C2 Ge1 Sn1 Zr4 [P-6m2, No. 187] by DFT (r2SCAN) => DOS at the Fermi level (SOC included) 0.31 per eV per atom
Ir6 V1 W5 [Immm, No. 71] by DFT (r2SCAN) => DOS at the Fermi level (SOC included) 0.53 per eV per atom, E_coh (SOC) 7.08 eV/atom
Ga2 Ge1 Ir1 [Cmcm, No. 63] by DFT (r2SCAN) => DOS at the Fermi level (SOC included) 0.26 per eV per atom
As1 Co1 Pt5 [P4/mmm, No. 123] by DFT (r2SCAN) => DOS at the Fermi level (SOC included) 0.44 per eV per atom
Au1 Y1 Zn4 [P-6m2, No. 187] by DFT (r2SCAN) => DOS at the Fermi level (SOC included) 0.33 per eV per atom
Co1 Pt3 Si4 Zr2 [P-4m2, No. 115] by DFT (r2SCAN) => DOS at the Fermi level (SOC included) 0.17 per eV per atom, E_coh (SOC) 5.93 eV/atom
La2Pd4GaSb3 [P-4m2] by DFT (r2SCAN) => DOS at the Fermi level (SOC included) 0.42 per eV per atom
Ir4 La3 Mg4 [Immm, No. 71] by DFT (r2SCAN) => DOS at the Fermi level (SOC included) 0.40 per eV per atom, E_coh (SOC) 4.52 eV/atom
CaTaAs2 [R-3m] by DFT (r2SCAN) => DOS at the Fermi level (SOC included) 0.51 per eV per atom
Al8 Cu1 Ir2 [Immm, No. 71] by DFT (r2SCAN) => DOS at the Fermi level (SOC included) 0.18 per eV per atom, E_coh (SOC) 4.63 eV/atom
Bi1 Si2 Y6 [Immm, No. 71] by DFT (r2SCAN) => DOS at the Fermi level (SOC included) 0.57 per eV per atom
Cu1 Mn1 Se2 Te1 Tl1 [P21/m, No. 11] by DFT (r2SCAN) => DOS at the Fermi level (SOC included) 0.36 per eV per atom
Au2 Sb1 Zn1 [C2/m, No. 12] by DFT (r2SCAN) => DOS at the Fermi level (SOC included) 0.35 per eV per atom
As2 Ir1 Sr1 [R-3m, No. 166] by DFT (r2SCAN) => DOS at the Fermi level (SOC included) 0.42 per eV per atom
In12 Mg2 Sn5 [C2/m, No. 12] by DFT (r2SCAN) => DOS at the Fermi level (SOC included) 0.44 per eV per atom
Bi11 Sb1 [Cm, No. 8] by r2SCAN+rVV10 => DOS at the Fermi level (SOC included) 0.04 per eV per atom